Computed values

Within HSE06, N₂Se₂Te (space group #12) is found to have a theoretical E_g^dir of 1.50 eV, a theoretical band gap with SOC of 0.77 eV and a theoretical smallest direct gap including spin–orbit coupling (SOC) of 1.35 eV. Ag₂As₂Sn (space group #164) was studied in LDA (remark: doubtful: it includes the strain energy of another functional's geometry), where its ΔH_f equals 0.12 eV per atom. MgS₃Zr (space group #11) was studied in r2SCAN shifted to the HSE06 gap, where its RI at 589 nm (vibration direction 23° from a) equals 2.75, its n (λ = 589 nm, E at 34° to c) equals 3.14 and its refractive index for 589 nm light polarised parallel to the b-axis equals 3.18. MgBe2N2 (space group P-3m1) was studied in r2SCAN shifted to the HSE06 gap, where its RI at 589 nm (polarization ⊥ c) equals 2.04 and its refractive index n_c at 589 nm equals 2.11. Within r2SCAN + spin-orbit coupling, electrons in Sr4Cu2O7 (space group P21/c) (remark: The undoped crystal's own electrons and holes change the coefficient by 10 μV/K or more up to 10¹⁹ per cm³ at 900 K, and the second set's often at heavier doping and lower temperature too. Those values hang on the gap, and on giving electrons and holes the same relaxation time. r2SCAN usually makes a gap too narrow) is found to have a thermopower S with 1e+18 carriers/cm³ at 900 K of -196 μV/K, a thermopower S with 1e+19 carriers/cm³ at 900 K of -525 μV/K, a thermopower S with 1e+20 carriers/cm³ at 900 K of -371 μV/K and a thermopower S with 1e+21 carriers/cm³ at 900 K of -169 μV/K. Within PET-MAD-S 1.6 (machine-learned potential), Be₂CdSe₂Te (space group #36) is found to have a wavenumber of the lowest-lying optical phonon at the Brillouin zone centre (negative if imaginary) of 50.64 cm^-1. Within r2SCAN, the (102) Al₄CuPdY₂ surface (space group #38) (top layer Y, then Al and PdAl) is found to have a work function of 3.55 eV. PtSeY₂ (space group #63) was studied in r2SCAN, where its average Bader volume of Y equals 15.5 Å3, its average Bader volume of Pt equals 31.0 Å3 and its average Bader volume of Se equals 31.4 Å3.